Simulation summary

formula, symmetry, system, theory, off-diagonal share of the phonon thermal conductivity at room temperature from r2SCAN Boltzmann transport with one atomic species assigned a different mass [%], "4-phonon to total scattering rate ratio τ_4ph⁻¹/τ_tot⁻¹ for heat-carrying modes with one element's mass rescaled (phonon BTE, r2SCAN, 300 K) [%]", phonon MFP at 50% κL accumulation at room temperature from the r2SCAN BTE with the atomic mass of one element modified [nm], "a-axis lattice thermal conductivity κ_lat at room temperature with mass substitution on one element (r2SCAN, phonon BTE) [W/(m·K)]", "κL along b at room temperature (r2SCAN, phonon BTE, modified mass for one element) [W/(m·K)]", "κph ∥ c (300 K, phonon BTE, DFT-r2SCAN, modified mass for one element) [W/(m·K)]"
NaMgBrCl2, Pnma, "temperature: 300, mass of: Br, mass: 35.5", "Boltzmann equation in r2SCAN, with Br's mass set to 35.5", 30.00, 14.0, 8.5, 1.53, 1.38, 1.34
In2P4SnZn, #121, "temperature: 300, mass of: Sn, mass: 65.4", "Boltzmann equation in r2SCAN, with Sn's mass set to 65.4", 0.19, 18.1, 392.4, 34.54, 34.54, 32.18